SbSe₃ (R-3, rhombohedral) | r2SCAN+rVV10 | unit cell volume (hexagonal axes, Z = 6): 690.0 Å³